Calculated properties

SrCo2Ga2, (100)-cut slab, ~10 Å thick by PBEsol+DMFT → Sommerfeld coefficient γ 23.780 mJ/(mol K²)
Ba2SrAg3Bi4 [P-4m2] by r2SCAN+rVV10 → energy above hull (E_hull) 74 meV atom⁻¹, atomisation energy per atom 3.23 eV per atom, electronic DOS g(E_F) 0.14 per eV per atom, bare electronic specific heat coefficient γ 3.4 mJ/(mol K²), ρ 7.98 g/cm^3, ΔH_f (incl. SOC) -0.603 eV per atom